At the r2SCAN+U level, Mo2CrLiO8 in P-1 shows a lowest optical phonon frequency of 76 1/cm.
According to r2SCAN, MnCaO2 in R-3m has a lowest optical phonon frequency of 126 1/cm.